La2Ru4ZnSi3 (P-4m2, no. 115); PET-OMat-S (machine-learned potential); ΔEf -0.63 eV per atom
MgNi3 (C2/m); r²SCAN; D(E) averaged from about 0.4 eV below to about 0.4 eV above EF 0.932 states/eV per atom; spin polarization around the Fermi energy -49.27 %; maximum local spin moment 0.539 Bohr magnetons
KSnSb (P63mc, no. 186); HSE06; ΔEf -0.35 eV per atom
Na4CeSc3Se8 (R-3m, no. 166); r²SCAN; local magnetic moment on Ce 0.99 Bohr magnetons